DFT results

When calcium fluoride (110) (Fm-3m) covered by silica(10-10) (P3221) is calculated with r2SCAN+rVV10, the shortest distance across is 1.62 Å.